compound  symmetry  case  theory  remark  result
Cs2H2SSe  Pm  -  optB88-vdW  doubtful: it relaxed to a cell whose proportions differ from the given one's by over 8%  electron effective mass 0.35 m_e
cubic AgIn₅S₈  -  tin atom occupying an indium lattice site, site multiplicity 16, Wyckoff letter e, coordinates 0.63 0.63 0.63  DD-RSH-CAM  -  transition level above valence band (+1/0) 1.27 eV; transition level below conduction band (+1/0) 0.01 eV
CdCN₂(01-12) [R-3m] covered by AuZn(110) [Pm-3m]  -  -  r2SCAN+rVV10  this method failed a lab check: work of separation  work of separation 0.872 J/m²
4H-SiC  -  hydrogen atom occupying a carbon lattice site, site 2a: 0 0 0.19  r2SCAN with HSE06 band edges  further charges may be stable  zero phonon line (hole capture at charge 0) 2.03 eV; relaxation energy (hole capture at charge 0) 0.45 eV; mean phonon energy (hole capture at charge 0) 76 meV; lower bound on the Huang Rhys factor (hole capture at charge 0) 5.9; classical barrier to nonradiative capture (hole capture at charge 0) 1.40 eV; emission peak if radiative (hole capture at charge 0) 1.58 eV
LiBi₂MnO₆  R3, rhombohedral  -  r2SCAN+U  -  formation energy -1.59 eV/atom
ScHf₂ZrN₄  P2/m, monoclinic  -  DFT (r2SCAN)  -  elastic constant (C46) 27.8 GPa
Cs3KTe4  Immm  -  r2SCAN+rVV10  -  nearest neighbours (Te–Te) 2.77 Å; nearest neighbours (K–Te) 3.36 Å; nearest neighbours (Cs–Te) 3.86 Å
Rb₂MgI₂Cl₂  I4/mmm, tetragonal  -  r2SCAN+rVV10  -  magnetic moment 0.00 μB/atom
Ga5N2P2As  Imm2  +1% uniaxial strain along [010]  MACE-MPA-0 (machine-learned potential)  -  energy relative to the unstrained cell 0.571 meV/atom; uniaxial stress, positive in tension 1.061 GPa
Na₂Mg₃F₈  R-3m, rhombohedral  -  DFT (r2SCAN)  -  shear modulus 27 GPa; Young's modulus 70 GPa
KPbPdF₆  Imma, orthorhombic  -  DFT (r2SCAN)  -  computed least direct gap 1.37 eV; computed band gap with spin-orbit coupling 1.35 eV
Ca₂InTaO₆  P2₁/c, monoclinic  at a temperature of 600 K  DFT (r2SCAN)  -  lattice thermal conductivity within one 100 nm grain (a) 2.4 W/(m K); lattice thermal conductivity within one 100 nm grain (b) 2.3 W/(m K); lattice thermal conductivity within one 100 nm grain (c) 2.5 W/(m K)
Sc₃OsC₄  C2/m, monoclinic  -  HSE06+SOC  -  undoped Seebeck coefficient (best conducting, 300 K) 14 μV/K; undoped Seebeck coefficient (best conducting, 600 K) 28 μV/K; undoped Seebeck coefficient (best conducting, 900 K) 36 μV/K; undoped Seebeck coefficient (second, 300 K) 5 μV/K; undoped Seebeck coefficient (second, 600 K) 10 μV/K; undoped Seebeck coefficient (second, 900 K) 11 μV/K
AlInAs₂(001) [P-4m2] [zincblende (100)] covered by ThP(100) [Fm-3m]  -  -  r2SCAN+rVV10  this method failed a lab check: work of separation  work of separation 1.36 J/m²
cubic BAs  -  hydrogen at an interstitial site  the study of a defect in DD-RSH-CAM (with r2SCAN's lattice and size correction)  -  formation energy of interstitial H⁺ at the valence-band top, from H2 gas, by DD-RSH-CAM 2.29 eV
PrB₃O₆  C2/c, monoclinic  at a temperature of 600 K  DFT (r2SCAN)  -  lattice thermal conductivity within one 100 nm grain (a) 4.2 W/(m K); lattice thermal conductivity within one 100 nm grain (b) 1.9 W/(m K); lattice thermal conductivity within one 100 nm grain (c) 1.8 W/(m K)